DFT results

MgCu2Se2 in #58 was studied in r²SCAN, where its elastic stiffness C11 equals 122 GPa, its elastic stiffness C12 equals 48.1 GPa, its elastic stiffness C13 equals 41.2 GPa, its elastic stiffness C22 equals 150 GPa, its elastic stiffness C23 equals 69.8 GPa and its elastic stiffness C33 equals 115 GPa.